| Crystal | Space group | System | Method | Remark | Result |
|---|---|---|---|---|---|
| LaRu$_{2}$Al$_{5}$ | Immm | - | r2SCAN meta-GGA | metallic, and in good metals electrons carry most of the heat | bulk over shear modulus 2.38; longitudinal sound speed 5.15 km/s; transverse sound speed 2.67 km/s; mean sound speed 2.99 km/s; Debye temperature 339 K; minimum lattice thermal conductivity 0.84 W/(m K) |
| EuRh$_{2}$ | Fd$\bar{3}$m | (111) surface, outermost layer Rh, subsurface Eu | r2SCAN meta-GGA | - | work function 2.95 eV |
| MgCd2Zn2Te5 | R3m | - | DFT-LDA | - | hole mass (harmonic mean over directions) 0.215 m_e |
| Mn$_{4}$AuAlC$_{2}$ | P$\bar{6}$m2 | - | r2SCAN + spin-orbit coupling | - | magnetic anisotropy constant -1.32 MJ/m³; magnetic anisotropy energy -0.19 meV per magnetic atom |
| BiScUO6 | P-31c | - | r2SCAN meta-GGA | - | nearest neighbours (U–O) 2.08 Å; nearest neighbours (Sc–O) 2.11 Å; nearest neighbours (Bi–O) 2.40 Å |
| Ta$_{12}$Ni$_{11}$B$_{10}$ | P$\bar{6}$m2 | - | revTPSS | - | volume 11.5 Å³/atom |
| half-Heusler LiAlSi | - | - | r2SCAN meta-GGA | - | lattice thermal conductivity in its best direction at 300 K by the Boltzmann equation in r2SCAN 4.58 W/(m K) |
| RuIrNi$_{3}$Al$_{5}$ | P4mm | - | DFT-LDA | - | density of states within about 0.2 eV of the Fermi level 0.436 states/eV per atom |
| MnCr$_{2}$HfS$_{6}$ | R3 | - | r2SCAN shifted to the HSE06 gap | - | computed onset above band gap 0.55 eV; onset of direct absorption at 10 per μm 2.12 eV; direct absorption at 589 nm 7.4 per μm; efficiency of an ideal solar cell 0.5 μm thick by direct absorption 16.5 % |
| Na$_{3}$AlP$_{3}$O$_{9}$N | P2$_{1}$3 | - | r2SCAN meta-GGA | - | gap slope with pressure 84.5 meV/GPa; computed gap slope with log volume -5.45 eV; computed least direct gap slope with log volume -5.52 eV; hydrostatic bulk modulus 64.5 GPa |
| SrPtGeO$_{5}$ | C2/c | n-type carriers | HSE06 + spin-orbit coupling | - | highest power factor over relaxation time (300 K) 5.0 ×10¹⁰ W/(m K² s); highest power factor over relaxation time (600 K) 13 ×10¹⁰ W/(m K² s); highest power factor over relaxation time (900 K) 21 ×10¹⁰ W/(m K² s) |
| LaMg$_{9}$Ag$_{3}$ | C2/m | - | r2SCAN meta-GGA | metallic, and in good metals electrons carry most of the heat | bulk over shear modulus 1.97; longitudinal sound speed 4.63 km/s; transverse sound speed 2.54 km/s; mean sound speed 2.84 km/s; Debye temperature 302 K; minimum lattice thermal conductivity 0.69 W/(m K) |
| LaPd$_{4}$CuIn$_{2}$ | R$\bar{3}$m | La(3d) photoemission peak, reference: fcc lanthanum, in space group 225 | r2SCAN meta-GGA | - | initial state part of the shift 0.04 eV |
| LiLa$_{4}$CoO$_{8}$ | Cmmm | - | r2SCAN+U | - | field gradient Vzz (Li) 0.148 ×10²¹ V/m²; field gradient's asymmetry (Li) 0.02; quadrupole coupling size (Li) 0.143 MHz; highest NQR line (Li) 0.071 MHz; field gradient Vzz (Co) -17.8 ×10²¹ V/m²; field gradient's asymmetry (Co) 0.00 |
| NiS$_{2}$O$_{6}$ | R3 | - | r2SCAN+U+rVV10 | - | net moment 0.00 μB/atom |
| MnCu$_{2}$Zn | Fm$\bar{3}$m | - | r2SCAN meta-GGA | - | wavelength (dip in reflectance) 440 nm; reflectance (dip in reflectance) 31 % |
| In$_{6}$AlN$_{6}$Sb | R3m | - | rev-vdW-DF2 | - | density of states within about 0.4 eV of the Fermi level 0.143 states/eV per atom |
| a-Zr$_{0.7}$P$_{0.3}$O$_{1.84}$N$_{0.2}$ deposited on 4H-SiC | - | - | dielectric-dependent PBE0 | a learned potential made the glass | computed insulator gap 5.969 eV |
| a-Fe$_{61}$B$_{29}$Ti$_{10}$ | - | - | r2SCAN meta-GGA | a learned potential made the glass | density 6.738 g/cm³; formation energy -0.075 eV/atom |
| delta-ATH | - | - | r2SCAN meta-GGA | - | electron density of states mass 0.43 m_e; effective density of conduction states at 300 K 7.1e+18 per cm³; distance to the next conduction band 2.71 eV; hole mass 8.7 m_e; hole density of states mass 15 m_e; effective density of valence states at 300 K 1.5e+21 per cm³ |
| yellow-phase caesium tin iodide | - | - | r2SCAN+rVV10 | - | energy of formation -1.07 eV/atom |
| Ti$_{4}$AlSn | C2/m | - | r2SCAN meta-GGA | - | interband ε2 (3 eV) 17; interband ε2 (5 eV) 8.4 |
| film of PtSn(10$\bar{1}$1) (P6$_{3}$/mmc) on Pt$_{6}$Si$_{5}$(001) (P2$_{1}$/m) | - | - | r2SCAN+rVV10 | - | work of separation 2.68 J/m²; shortest distance across 2.37 Å; contact potential -0.306 eV |
| Sc$_{2}$WO$_{6}$ | P4$_{2}$/mnm | oxygen vacancy (V$_\text{O}$), Wyckoff 4f, x = 0.29, y = 0.29, z = 0 | DD-RSH-CAM | further charges may be stable | transition level above valence band (+2/+1) 3.65 eV; transition level below conduction band (+2/+1) 1.22 eV |